Ge2 Hf2 Ni1 (C2/m), (010) surface, 5.9 Å thick film
functional: r2SCAN
γ_surf: 2.20 J/m^2

Cu2 Os1 Re3 S8 (I-42m), (101) surface
functional: r2SCAN
γ_surf: 0.75 J/m^2

Au15 Cu2 In2 Nb1 (C2/m), (112) surface
functional: r2SCAN
γ_surf: 1.00 J/m^2

Ga3 Te1 (R-3m), (10-14) surface
functional: r2SCAN+rVV10
γ_surf: 0.43 J/m^2